With r2SCAN+U+rVV10, we obtain for VRe2O9 (space group Cmc21) a magnetic moment of 0.00 μB/formula unit.
Calculations on manganese(II) antimonate (space group P-31m, trigonal) with hybrid DFT (HSE06) (remark: other calculations of this phase find no net moment) yield a magnetic moment per formula unit of 5.00 μB.
With r2SCAN+rVV10, we obtain for TlCsTe2 (space group I4/mcm, tetragonal) a total magnetic moment of 0.00 μB/formula unit.
With DFT (r2SCAN), we obtain for Al6Fe (space group Cmcm, orthorhombic) a magnetic moment of 0.00 μB/formula unit.
With DFT (r2SCAN), we obtain for PbAgF6 (space group P-1, triclinic) a magnetic moment of 0.00 μB per formula unit.
Calculations on isoferroplatinum (Pt3Fe) with PBEsol+SOC (remark: not the ground state) yield a M_tot per f.u. of 4.19 Bohr magnetons.
With r2SCAN+rVV10, we obtain for PtPdLi2 (space group I4/mmm, tetragonal) a total magnetic moment of 0.00 μB per formula unit.
Calculations on Ru2USi2 (space group I4/mmm, tetragonal) with DFT (r2SCAN) yield a net moment per formula unit of 2.33 μB.
With r2SCAN+rVV10, we obtain for Bi2Sr2Te5 (space group P-3m1, trigonal) a total magnetic moment per formula unit of 0.00 μB.
With DFT (r2SCAN), we obtain for chromium(III) metaphosphate (space group Cc, monoclinic) a net magnetic moment of 0.00 μB per formula unit.
Calculations on Ti7MnSr6Ba2O24 (space group Cmm2, orthorhombic) with r2SCAN+U yield a M_tot per f.u. of 0.00 Bohr magnetons.
With DFT (PBE), we obtain for MnCoAlIn (space group Imma) (remark: another spin order may be lower) a magnetic moment of 2.53 μB/formula unit.
With DFT (r2SCAN), we obtain for ZnGe5AsF (space group Imma) a total magnetic moment of 0.00 μB/formula unit.
With DFT (r2SCAN), we obtain for Mn2OSe (space group I-42d, tetragonal) a net magnetic moment of 0.00 μB/formula unit.
With DFT (LDA), we obtain for MnHgTe2 (space group P-4m2, tetragonal) a magnetic moment of 0.00 μB per formula unit.
With DFT (r2SCAN), we obtain for Mn3PdPt2Fe2 (space group C2/m, monoclinic) (remark: doubtful: it relaxed to a cell whose proportions differ from the given one's by over 8%; another spin order may be lower) a total magnetic moment of 19.38 μB per formula unit.
With DFT (PBE), we obtain for W6Co6C (space group Fd-3m) a total magnetic moment of 1.6 μB per formula unit.
Calculations on SnVTiTaS8 (space group P2/m, monoclinic) with rev-vdW-DF2 (remark: another spin order may be lower) yield a net moment per formula unit of 1.58 μB.
Calculations on Ru5ScSi4 (space group C2/m, monoclinic) with DFT (r2SCAN) yield a magnetic moment of 0.00 μB/formula unit.
Calculations on AgCs2AsCl6 (space group P4mm, tetragonal) with r2SCAN+rVV10 yield a net magnetic moment of 0.00 μB per formula unit.
With DFT (r2SCAN), we obtain for PdMgLiSb (space group F-43m, cubic) a total magnetic moment of 0.00 μB/formula unit.
Calculations on In9Ni2 (space group P6/mmm, hexagonal) with r2SCAN+rVV10 yield a magnetic moment of 0.00 μB/formula unit.
With DFT (r2SCAN), we obtain for Mo6InS8 (space group R-3, rhombohedral) a net moment per formula unit of 0.00 μB.
With DFT (r2SCAN), we obtain for rock salt radium oxide a magnetic moment of 0.00 μB/formula unit.